DFT results

Calculations on InGa3Sb4 (R3m) with optB86b-vdW yield a volume of 30.8 A^3/atom.